Na3BP2 (P21/c), Ni on Na's site, site 4e at 0.26 0.71 0.18
functional: DD-RSH-CAM
transition level above valence band (+1/0): 2.14 eV
transition level below conduction band (+1/0): 1.13 eV

NiAu4S3 (C2/m)
functional: r2SCAN+rVV10
density: 7.87 g/cm³
energy above competing phases: 138 meV/atom
cohesive energy: 3.73 eV/atom

K2Li(NH2)3 (P42/m, tetragonal)
functional: hybrid DFT (HSE06)
calculated band gap: 3.62 eV

Na2NiO2 (I4/mmm, tetragonal)
functional: r2SCAN+U
formation energy: -1.30 eV/atom

NaLaTi2O6 (P4/mmm), on the lattice of NaLaZr2O6
functional: revTPSS
calculated smallest direct gap: 1.952 eV

Cs2Li2SrBr6 (C2/m)
functional: r2SCAN+rVV10
field gradient Vzz (Cs): -1.28 ×10²¹ V/m²
field gradient's asymmetry (Cs): 0.29
quadrupole coupling size (Cs): 0.106 MHz
highest NQR line (Cs): 0.023 MHz
field gradient Vzz (Li): 0.24 ×10²¹ V/m²
field gradient's asymmetry (Li): 0.07

Ag6MoBr12 (R-3)
functional: hybrid DFT (HSE06)
calculated gap of one spin: 1.60 eV

CdCl2-type nickel iodide (R-3m, rhombohedral)
functional: MS2
remark: in its own antiferromagnetic order
magnetic moment: 0.00 μB/atom

P21/c La2SiO5(10-1) on Pmn21 Ag3AsS4(010)
functional: r2SCAN+rVV10 with HSE06 band edges
valence offset (film less substrate): -1.26 eV
conduction offset (film less substrate): 3.39 eV

Sn6Se5S (C2/m, monoclinic)
functional: r2SCAN+rVV10
states at the Fermi level per eV per atom of its element (Sn 5s): 0.001
states at the Fermi level per eV per atom of its element (Sn 5p): 0.002
states at the Fermi level per eV per atom of its element (Se 4p): 0.001
states at the Fermi level per eV per atom of its element (S 3p): 0.001

Ag4Zn8Ga (Pmm2), Cd substituting for Ag (site 3 of 4), 25% Cd
functional: DFT-PBEsol
density of states within about 0.4 eV of the Fermi level: 0.266 states/eV per atom

cinnabar-type mercuric oxide
functional: HSE06+D3(BJ)
calculated smallest direct gap: 2.856 eV

CrWO4 (Cmmm, orthorhombic)
functional: r2SCAN+U
effective density of valence states at 300 K: 1.7e+20 per cm³
distance to the next valence band of its spin: 0.90 eV
distance to the valence top of the other spin: 1.53 eV

Hf0.74Al0.17Sc0.09OxNy glass (N/(N+O) = 0.17)
functional: r2SCAN+rVV10
remark: a learned potential made the glass
density: 8.561 g/cm³
Young's modulus: 163.787 GPa
mean coordination of the cations: 6.014
mean bond length: 2.089 Å
formation energy: -3.302 eV/atom

Na3Cu2US6 (C2/m, monoclinic)
functional: DFT (r2SCAN)
site moments (Cu): 0.20 μB
site moments (U): -0.12 μB

AlB2-type niobium diboride, +2.4% shear strain between [11-20] and [0001]
functional: hybrid DFT (HSE06)
density of states within about 0.2 eV of the Fermi level: 0.279 states/eV per atom
mean Fermi velocity: 9.858 10⁵ m/s
energy relative to the unstrained cell: 3.695 meV/atom
shear stress: 5.729 GPa

Ti2Ru2NiCuAl2 (P-4m2, tetragonal)
functional: DFT-PBEsol
formation energy: -0.57 eV/atom

KTlO2 (R-3m, rhombohedral)
functional: DFT (r2SCAN)
field gradient Vzz (K): -3.53 ×10²¹ V/m²
field gradient's asymmetry (K): 0.00
quadrupole coupling size (K): 5.15 MHz
highest NQR line (K): 2.57 MHz
field gradient Vzz (Tl): 11.1 ×10²¹ V/m²
field gradient's asymmetry (Tl): 0.00

Na3Li3Fe2F12 (Ia-3d)
functional: r2SCAN+U
field gradient Vzz (Na): -0.36 ×10²¹ V/m²
field gradient's asymmetry (Na): 0.76
quadrupole coupling size (Na): 0.896 MHz
highest NQR line (Na): 0.489 MHz
field gradient Vzz (Li): -0.029 ×10²¹ V/m²
field gradient's asymmetry (Li): 0.00

CaCu(CO3)2 (P-1, triclinic)
functional: r2SCAN+U
Curie temperature: 1.3 K
mean field temperature: 8.9 K
Curie Weiss temperature: 8.9 K
magnon bandwidth: 9.2 meV

CsPb2IF4 (P4/mmm, tetragonal)
functional: r2SCAN shifted to the HSE06 gap + SOC
onset of direct absorption at 1 per μm: 3.00 eV
calculated onset above band gap: 0.21 eV
onset of direct absorption at 10 per μm: 3.94 eV
direct absorption at 589 nm: 0.00 per μm
efficiency of an ideal solar cell 0.5 μm thick by direct absorption: 4.2 %

Li3CrO4 (lithium chromate(V)) (P212121, orthorhombic)
functional: r2SCAN+U
rms displacement along one axis at 0 K (Li): 0.083 Å
rms displacement along one axis at 0 K (Cr): 0.040 Å
rms displacement along one axis at 0 K (O): 0.061 Å

ZrPtNiGa (P-6m2)
functional: hybrid DFT (HSE06)
formation energy: -0.91 eV/atom

MgHfN2 (I41/amd, tetragonal), at 600 K
functional: DFT (r2SCAN)
lattice thermal conductivity: 6.7 W/(m K)
isotopically pure lattice thermal conductivity: 6.7 W/(m K)
lattice thermal conductivity in 100 nm grains: 3.7 W/(m K)
lattice thermal diffusivity: 1.9 mm²/s
isochoric heat capacity: 3.44 MJ/(m³ K)
heat capacity weighted anharmonic linewidth percent of frequency: 3.9

La2NiSb4 (P-4m2, tetragonal)
functional: PBEsol + SOC
root mean square Fermi speed: 0.46 ×10⁶ m/s
coupling weighted logarithmic mean phonon energy: 11 meV
coupling weighted root mean square phonon energy: 13 meV
lambda times mean square phonon energy: 69 meV²
phonon energy below which half of lambda lies: 12 meV
highest phonon energy: 30 meV

Ca2LaBi5 (I4/mmm, tetragonal)
functional: r2SCAN+rVV10
colour CIELAB (L*): 77
colour CIELAB (a*): 5
colour CIELAB (b*): 2
colour CIELAB (C*): 5

Ba3Ag4Al4 (I-43m)
functional: DFT (r2SCAN)
nearest neighbours (Ag–Al): 2.64 Å
nearest neighbours (Ba–Ag): 3.42 Å

Li2AcRhH8 (P-3m1, trigonal)
functional: DFT (r2SCAN)
hole mass (in the ab plane): 0.47 m_e
hole mass (along c): 3.9 m_e

FeC2O4·2H2O (C2/c, monoclinic)
functional: r2SCAN+rVV10
largest atomic moment: 3.45 μB
magnetisation: 0.00 T
lead of parallel spins over the best other order: -5 meV per magnetic atom

marcasite-type ruthenium diarsenide (Pnnm, orthorhombic), (101) face, terminated by As over Ru
functional: DFT (r2SCAN)
surface energy: 1.39 J/m2

Mg3VO4 (Pm-3m, cubic)
functional: r2SCAN+U
shear modulus: 128 GPa
Young's modulus: 307 GPa
Poisson ratio: 0.20
density: 4.08 g/cm³
hydrostatic bulk modulus: 172 GPa
universal anisotropy index: 0.00

HfSnS2Te2 (P3m1)
functional: optPBE-vdW
density of states within about 0.2 eV of the Fermi level: 0.273 states/eV per atom